Compound  Space group  Method  Electron effective mass along the b axis [m_0]  Effective electron mass at 5° to the a direction [m_0]  Electron effective mass at 5° from c* [m_0]
monoclinic aluminum(III) oxide (Al₂O₃)  P2₁/m, No. 11  DFT-r2SCAN  0.44  0.48  0.64